{"formula": "Mo(110) in contact with YF₃(010) (β-YF3 structure)", "xc": "r²SCAN+rVV10", "remark": "this method failed a lab check: a work of adhesion's change between two substrates", "work of separation (WoS) [J/m2]": 0.65, "work of adhesion (limited to the metal's work of cohesion) [J/m2]": 0.65, "Young contact angle θY [deg]": 144}
{"formula": "R-3m PtCoO2(01-12) on P3121 BaZnO2(01-12)", "xc": "r²SCAN+rVV10", "remark": "this method failed a lab check: work of separation", "work of interfacial separation [J/m2]": 1.37}
{"formula": "film of cubic YPd₃(100) on orthorhombic PtSi(011)", "xc": "r²SCAN+rVV10", "work of interfacial separation [J/m2]": 3.51, "d_min (film–substrate) [angstrom]": 2.27, "contact potential Vc [eV]": -0.25}
{"formula": "R-3m Bi(01-12) on P4132 Mo3Al2C(110)", "xc": "r²SCAN+rVV10", "work of interfacial separation [J/m2]": 1.97, "d_min (film–substrate) [angstrom]": 2.72, "contact potential Vc [eV]": -0.258}
{"formula": "film of monoclinic TaAs₂(101̄) on orthorhombic Zr₃AlN(010)", "xc": "r²SCAN+rVV10", "work of interfacial separation [J/m2]": 3.64, "d_min (film–substrate) [angstrom]": 2.55, "contact potential Vc [eV]": 0.97}
{"formula": "I-42d ZnSnP2(101) on P63/mmc WSe2(0001)", "xc": "r²SCAN+rVV10", "work of interfacial separation [J/m2]": 0.212, "d_min (film–substrate) [angstrom]": 2.95, "interfacial dipole energy [eV]": 0.204}
{"formula": "film of cubic InP(110) on cubic BAs(110)", "xc": "r²SCAN+rVV10", "work of interfacial separation [J/m2]": 1.43, "d_min (film–substrate) [angstrom]": 1.95, "interfacial dipole energy [eV]": -0.739}
{"formula": "film of rock-salt PaN(110) on orthorhombic Rh₂O₃(001)", "xc": "r²SCAN+rVV10", "remark": "this method failed a lab check: work of separation", "work of interfacial separation [J/m2]": 5.22}
{"formula": "film of rock-salt LiF(100) on antifluorite Li₂O(111), lattice match 2", "xc": "r²SCAN+rVV10", "work of interfacial separation [J/m2]": 0.533, "d_min (film–substrate) [angstrom]": 1.95, "interfacial dipole energy [eV]": 0.300}
{"formula": "Pm-3m YPt3(100) on P-42m AgIn5Se8(001)", "xc": "r²SCAN+rVV10", "remark": "this method failed a lab check: work of separation", "work of interfacial separation [J/m2]": 1.65}
{"formula": "film of cubic TiN(100) on hexagonal BaAgP(101̄0)", "xc": "r²SCAN+rVV10", "remark": "this method failed a lab check: work of separation", "work of interfacial separation [J/m2]": 0.596}
{"formula": "film of bcc Ta(110) on orthorhombic NdRhO₃(001)", "xc": "r²SCAN+rVV10", "remark": "this method failed a lab check: work of separation", "work of interfacial separation [J/m2]": 5.13}
{"formula": "film of rhombohedral BiFeO₃(112̄0) on orthorhombic SrHfO₃(001)", "xc": "r²SCAN+rVV10", "work of interfacial separation [J/m2]": 2.72, "d_min (film–substrate) [angstrom]": 1.90, "interfacial dipole energy [eV]": 0.69}
{"formula": "film of trigonal SrMg₂N₂(0001) on rock-salt NaI(100)", "xc": "r²SCAN+rVV10", "work of interfacial separation [J/m2]": 0.30, "d_min (film–substrate) [angstrom]": 2.84, "interfacial dipole energy [eV]": 0.01}
{"formula": "Pnma TiB(001) on P63/mmc PtSn(10-11)", "xc": "r²SCAN+rVV10", "work of interfacial separation [J/m2]": 3.43, "d_min (film–substrate) [angstrom]": 2.19, "contact potential Vc [eV]": -0.856}
{"formula": "film of hexagonal Sc₂O₂S(0001) on rhombohedral RbHoSe₂(0001)", "xc": "r²SCAN+rVV10", "work of interfacial separation [J/m2]": 0.20, "d_min (film–substrate) [angstrom]": 3.09, "interfacial dipole energy [eV]": 1.24}
{"formula": "film of orthorhombic Sc₂Se₃(001) on orthorhombic YF₃(010)", "xc": "r²SCAN+rVV10", "work of interfacial separation [J/m2]": 0.61, "d_min (film–substrate) [angstrom]": 2.03, "interfacial dipole energy [eV]": 0.70}
{"formula": "Sb(0001) on LaAlO3(10−14) (rhombohedral perovskite structure)", "xc": "r²SCAN+rVV10", "remark": "this method failed a lab check: a work of adhesion's change between two substrates", "work of separation (WoS) [J/m2]": 0.390, "work of adhesion (limited to the metal's work of cohesion) [J/m2]": 0.394}
{"formula": "I4/mcm Mo5Si3(100) on Fm-3m TiN(100)", "xc": "r²SCAN+rVV10", "work of interfacial separation [J/m2]": 2.42, "d_min (film–substrate) [angstrom]": 2.06, "contact potential Vc [eV]": 1.40}
{"formula": "film of cubic CuI(110) on post-perovskite CaPtO₃(110)", "xc": "r²SCAN+rVV10", "work of interfacial separation [J/m2]": 0.895, "d_min (film–substrate) [angstrom]": 1.84, "interfacial dipole energy [eV]": -0.0777}
{"formula": "film of C49 ZrSi₂(010) on monoclinic SrNb₂O₆(010)", "xc": "r²SCAN+rVV10", "remark": "this method failed a lab check: work of separation", "work of interfacial separation [J/m2]": 1.69}
{"formula": "film of body-centered tetragonal In(101) on cubic CdS(110)", "xc": "r²SCAN+rVV10", "remark": "this method failed a lab check: work of separation", "work of interfacial separation [J/m2]": 0.579}
{"formula": "P-3m1 Sc2C(0001) on Fm-3m Cu(111)", "xc": "r²SCAN+rVV10", "work of interfacial separation [J/m2]": 3.31, "d_min (film–substrate) [angstrom]": 2.58, "contact potential Vc [eV]": -0.759}
{"formula": "Cu(111) on TiSi-ended Ti5Si3(0001) (Mn5Si3 structure)", "xc": "r²SCAN+rVV10", "work of separation (WoS) [J/m2]": 3.13, "work of adhesion (limited to the metal's work of cohesion) [J/m2]": 3.13, "Young contact angle θY [deg]": 47, "interfacial distance [angstrom]": 2.01}
{"formula": "I4/mmm NbGa3(001) on Pnma NaMgF3(010)", "xc": "r²SCAN+rVV10", "remark": "this method failed a lab check: work of separation", "work of interfacial separation [J/m2]": 0.704}
{"formula": "film of δ-NbN(100) on cubic KCl(100)", "xc": "r²SCAN+rVV10", "remark": "this method failed a lab check: work of separation", "work of interfacial separation [J/m2]": 0.499}
{"formula": "film of GaSe(0001) [P6₃/mmc] on rhombohedral Sb₂TeSe₂(0001)", "xc": "r²SCAN+rVV10", "work of interfacial separation [J/m2]": 0.236, "d_min (film–substrate) [angstrom]": 3.67}
{"formula": "film of cubic BAs(110) on cubic AlP(110)", "xc": "r²SCAN+rVV10", "work of interfacial separation [J/m2]": 1.29, "d_min (film–substrate) [angstrom]": 2.02, "interfacial dipole energy [eV]": 0.21}
{"formula": "film of chalcopyrite AgInTe₂(001) on cubic CdTe(100), lattice match 2", "xc": "r²SCAN+rVV10", "work of interfacial separation [J/m2]": 1.37, "d_min (film–substrate) [angstrom]": 2.79, "interfacial dipole energy [eV]": -0.134}
{"formula": "Al3Sc(111) on ZrSi2(111) (C49 structure)", "xc": "r²SCAN+rVV10", "work of separation (WoS) [J/m2]": 2.06, "work of adhesion (limited to the metal's work of cohesion) [J/m2]": 2.06, "Young contact angle θY [deg]": 68, "interfacial distance [angstrom]": 1.89}
{"formula": "film of cubic NaCl(110) on orthorhombic ScAlN₂(110) [wurtzite (10-10)]", "xc": "r²SCAN+rVV10", "work of interfacial separation [J/m2]": 0.690, "d_min (film–substrate) [angstrom]": 2.39, "interfacial dipole energy [eV]": -0.907}
{"formula": "film of tetragonal Cs₂HgO₂(001) on cubic CdS(110)", "xc": "r²SCAN+rVV10", "work of interfacial separation [J/m2]": 0.19, "d_min (film–substrate) [angstrom]": 3.64, "interfacial dipole energy [eV]": -1.68}